First-principles data

1. NSn3V [C2/m]: PBEsol+DMFT (remark: doubtful: the cells may differ in a second way, such as a distortion that only some of them made, so their differences needn't come from the stated change) electronic heat capacity coefficient γ 8.125 mJ/(mol K²)
2. Al3BMo8 [P422]: PBEsol+DMFT electronic heat capacity coefficient γ 24.64 mJ/(mol K²)
3. Al2Si2Ti [P-3m1]: PBEsol+DMFT electronic heat capacity coefficient γ 3.430 mJ/(mol K²)
4. MgTi2Zr3 [P4/mmm]: PBEsol+DMFT electronic heat capacity coefficient γ 17.898 mJ/(mol K²)
5. Ti3Co2Cu [P-3m1]: PBEsol+DMFT electronic heat capacity coefficient γ 27.720 mJ/(mol K²)
6. Al2RhTi [P4mm]: PBEsol+DMFT electronic heat capacity coefficient γ 9.540 mJ/(mol K²)
7. AgCu2GaS4 [Pmn21], -2% uniaxial strain along [001]: PBEsol+DMFT electronic heat capacity coefficient γ 16.408 mJ/(mol K²)
8. NiPdSb [F-43m]: PBEsol+DMFT electronic heat capacity coefficient γ 5.193 mJ/(mol K²)
9. MoPt5 [P-62m]: PBEsol+DMFT electronic heat capacity coefficient γ 18.126 mJ/(mol K²)
10. (010)-oriented CoIr2Ru surface [Cm], 4.0 Å film: PBEsol+DMFT electronic heat capacity coefficient γ 37.036 mJ/(mol K²)
11. NbW [P4/nmm]: PBEsol+DMFT electronic heat capacity coefficient γ 2.960 mJ/(mol K²)
12. CoGeRhTi [R3m], -1.6% biaxial strain in the (0001) plane: PBEsol+DMFT electronic heat capacity coefficient γ 33.996 mJ/(mol K²)
13. (110)-oriented Co2GeZn surface [P4/mmm], 4.0 Å film: PBEsol+DMFT electronic heat capacity coefficient γ 57.40 mJ/(mol K²)
14. Ag2Co3Cu2 [Cm]: PBEsol+DMFT electronic heat capacity coefficient γ 106.96 mJ/(mol K²)
15. CoIr3Sc6Sn2 [I4mm]: PBEsol+DMFT electronic heat capacity coefficient γ 16.97 mJ/(mol K²)
16. Co2CuO4Pt [P2/c], 2 + 2 superlattice: PBEsol+DMFT electronic heat capacity coefficient γ 3.792 mJ/(mol K²)
17. Sc6Ru4FeCo [P4/mmm], +3% uniaxial strain along [100]: PBEsol+DMFT electronic heat capacity coefficient γ 56.63 mJ/(mol K²)
18. (100)-oriented BaO6Ru2 surface [Pbam], 6.0 Å film: PBEsol+DMFT electronic heat capacity coefficient γ 19.971 mJ/(mol K²)
19. (001)-oriented CaNi4Si6 surface [I-42m], 4.2 Å film: PBEsol+DMFT electronic heat capacity coefficient γ 16.98 mJ/(mol K²)
20. Rh2ScZr [Fm-3m]: PBEsol+DMFT electronic heat capacity coefficient γ 8.836 mJ/(mol K²)
21. Ag2AuTi [I4/mmm]: PBEsol+DMFT electronic heat capacity coefficient γ 16.056 mJ/(mol K²)
22. LaCuO3 [R-3c], +0.5% biaxial strain in the (0001) plane: PBEsol+DMFT electronic heat capacity coefficient γ 3.725 mJ/(mol K²)
23. LaRuP [P63/mmc]: PBEsol+DMFT electronic heat capacity coefficient γ 7.095 mJ/(mol K²)
24. LaYNi2 [Pm]: PBEsol+DMFT electronic heat capacity coefficient γ 7.796 mJ/(mol K²)
25. MnCo7 [P-6m2]: PBEsol+DMFT electronic heat capacity coefficient γ 85.84 mJ/(mol K²)
26. HfTiGeSi3 [C2]: PBEsol+DMFT electronic heat capacity coefficient γ 5.196 mJ/(mol K²)
27. B2Co3Sc [P6/mmm]: PBEsol+DMFT electronic heat capacity coefficient γ 8.478 mJ/(mol K²)
28. RuSn [P63/mmc]: PBEsol+DMFT electronic heat capacity coefficient γ 4.528 mJ/(mol K²)
29. BaNiGe3 [I4mm]: PBEsol+DMFT electronic heat capacity coefficient γ 4.530 mJ/(mol K²)
30. Al3Cu6NbTi2 [P4/mmm]: PBEsol+DMFT electronic heat capacity coefficient γ 29.53 mJ/(mol K²)
31. Cu2Nb [P63/mmc]: PBEsol+DMFT electronic heat capacity coefficient γ 10.116 mJ/(mol K²)
32. MoTe4V [P-6m2], -3% uniaxial strain along [1-100]: PBEsol+DMFT electronic heat capacity coefficient γ 19.134 mJ/(mol K²)